Q: What does r2SCAN+rVV10 give for C7H12Cl3CuNO in P-1, #2?
A: The electron effective mass mn* (density of states) is 14 m₀, the NC (300 K) is 1.3e+21 cm⁻³, the E(next same-spin CB) − E(lowest CB) is 0.00 eV, the effective mass of holes is 7.8 m₀, the mh* (DOS) is 8.3 m₀ and the effective density of states in the valence band at 300 K is 6e+20 cm⁻³.

Task: estimate the r2SCAN result for C5Hf5Ti in C2/m, #12.
Answer: real relative permittivity (n² − k²) at 633 nm 5.3 and dielectric loss factor ε″ at 633 nm wavelength 21

Q: What does r2SCAN give for O12Tc2Y5 in C2/m, #12?
A: The mh* (2° from a) is 2.2 m₀, the hole mass along the b-axis is 9.1 m₀ and the hole effective mass at 2° from the normal to the ab plane is 12 m₀.

Q: What does PBEsol give for PbSnTe3Zn in Imm2, #44?
A: The softest optical mode frequency at q = 0 (negative if unstable) is -82.72 cm^-1.

Task: estimate the r2SCAN with spin–orbit coupling result for GaReSi in P4/nmm, #129 (remark: The undoped crystal's own electrons and holes change the coefficient by 10 μV/K or more up to 10¹⁸ per cm³ at 300 K, up to 10¹⁹ at 600 K and up to 10²⁰ at 900 K, and the second set's often at heavier doping and lower temperature too. Those values hang on the gap, and on giving electrons and holes the same relaxation time. HSE06 gives these bands a gap of 0.63 eV).
Answer: S (undoped, 300 K) 131 μV K⁻¹ and S (undoped, 600 K) 31 μV K⁻¹

Q: What does PBEsol give for As2La2O2TiZn in P-4m2, #115 (uniaxial [100] strain of -0.75%)?
A: The DOS within ~0.2 eV of EF is 0.531 states/eV per atom, the strain energy is 0.406 meV atom⁻¹ and the uniaxial stress σ (positive in tension) is -0.989 GPa.

Q: What does PBEsol give for HfRh3Zr2 in P-3m1, #164?
A: The rigidity modulus is 18 GPa and the tensile modulus is 53 GPa.

Q: What does PET-OMat-S (machine-learned potential) give for LaMn2In2B in P4/mmm?
A: The softest optical mode frequency at q = 0 (negative if unstable) is 85.18 cm^-1.